Simulation summary

When monolayer MoSi2N4 on Mg(0001) is calculated with r²SCAN+rVV10, the work of separation without relaxation is 0.212 J/m^2, the vertical distance between the monolayer and the surface is 3.841 Å, the work function Φ of the contact is 3.889 eV and the sheet-induced vacuum level shift is -0.243 eV.

When the Au(111)/1L HfS₂ junction is calculated with r²SCAN+rVV10, the work of separation without relaxation is 0.538 J/m^2, the vertical distance between the monolayer and the surface is 2.81 Å, the work function Φ of the contact is 5.30 eV and the sheet-induced vacuum level shift is -0.174 eV.

We ran r²SCAN+rVV10 on monolayer MoSSe (Se side down) on Sc(10-10) (remark: the sheet didn't stay whole) and found that its work of separation without relaxation is 4.053 J/m^2, its vertical distance between the monolayer and the surface is 1.77 Å, its work function Φ of the contact is 3.669 eV and its sheet-induced vacuum level shift is 1.752 eV.

We ran r²SCAN+rVV10 on the TiSe₂/1L InSe junction and found that its work of separation without relaxation is 0.233 J/m^2, its vertical distance between the monolayer and the surface is 3.40 Å, its work function Φ of the contact is 5.51 eV and its sheet-induced vacuum level shift is -0.124 eV.

When monolayer antimonene on W(100) is calculated with r²SCAN+rVV10 (remark: the sheet didn't stay whole), the work of separation without relaxation is 4.522 J/m^2, the vertical distance between the monolayer and the surface is 1.922 Å, the work function Φ of the contact is 4.220 eV and the sheet-induced vacuum level shift is 0.270 eV.

When monolayer GaS on IrO2(110) is calculated with r²SCAN+rVV10, the work of separation without relaxation is 0.403 J/m^2, the vertical distance between the monolayer and the surface is 2.29 Å, the work function Φ of the contact is 5.98 eV and the sheet-induced vacuum level shift is -0.351 eV.

We ran r²SCAN+rVV10 on monolayer WSe2 on AuIn2(111) and found that its work of separation without relaxation is 0.394 J/m^2, its vertical distance between the monolayer and the surface is 3.002 Å, its work function Φ of the contact is 4.205 eV and its sheet-induced vacuum level shift is 0.056 eV.

When monolayer PdSe2 on Re(10-10) is calculated with r²SCAN+rVV10 (remark: the sheet didn't stay whole), the work of separation without relaxation is 5.071 J/m^2, the vertical distance between the monolayer and the surface is 1.629 Å, the work function Φ of the contact is 4.812 eV and the sheet-induced vacuum level shift is 0.519 eV.